Computed values

When Cr2 N1 [P-31m] is calculated with revTPSS, the unit cell volume (Z = 3) is 87.39 Å³.
When Ba2 O6 Ru1 Tl1 [Fm-3m] is calculated with HSE06 (remark: not the ground state), the unit cell volume (Z = 4) is 572.2 Å³.
We ran r2SCAN on Cu2 Fe1 Sn4 [I4/mmm] and found that its unit cell volume is 261.5 Å³ and its number of atoms in the cell is 14.
When Au1 S3 Y4 [Cmmm] is calculated with r2SCAN, the unit cell volume (16 atoms) is 359.0 Å³.
We ran r2SCAN+U on Fe2 Li2 Ni1 O5 [C2/c] and found that its unit cell volume (Z = 4) is 357.6 Å³.
We ran r2SCAN+rVV10 on Li2 S3 Sn1 [Cc] and found that its unit cell volume (Z = 4) is 523.9 Å³.
When Ca1 Na2 S4 Si1 [P21212] is calculated with HSE06, the unit cell volume is 350.7 Å³ and the number of atoms in the cell is 16.
When perovskite CsCaF3 is calculated with PET-OMAD-S (machine-learned potential), the unit cell volume is 90.54 Å³ and the number of formula units Z is 1.
When Bi1 Na1 S2 [R-3m] is calculated with PET-OMat-S (machine-learned potential), the unit cell volume (hexagonal axes) is 292.9 Å³, the number of formula units Z is 3 and the volume per atom is 24.41 Å³.
When Co1 Rh5 [P-3m1] is calculated with optPBE-vdW, the unit cell volume (Z = 1) is 82.50 Å³.
We ran HISS on Al3 Co2 [P-3m1] and found that its unit cell volume is 64.72 Å³, its number of atoms in the cell is 5 and its volume per atom is 12.94 Å³.
We ran MS2 on PbHf2SiO8 [P2] and found that its unit cell volume is 134.8 Å³ and its number of formula units Z is 1.
When GeVO3 [R-3] is calculated with r2SCAN+U, the unit cell volume (hexagonal axes, 30 atoms) is 303.9 Å³.
When Al2 Ga1 Ge1 Ir1 Sc3 Sn1 [Ima2] is calculated with PET-OMat-S (machine-learned potential), the unit cell volume is 676.9 Å³, the number of formula units Z is 4 and the volume per atom is 18.80 Å³.
When Au1 La1 O1 S1 [Cmme] is calculated with r2SCAN, the unit cell volume is 312.6 Å³ and the number of atoms in the cell is 16.
We ran LDA on Al1 Bi1 O3 [P63/mmc] and found that its unit cell volume is 125.8 Å³, its number of formula units Z is 2 and its volume per atom is 12.58 Å³.